Computed values

Q: What does r²SCAN+rVV10 give for Bi4 S5 Te1 (space group C2/m)?
A: The shortest Bi–S bond length is 2.56 angstrom and the shortest Bi–Te bond length is 3.13 angstrom.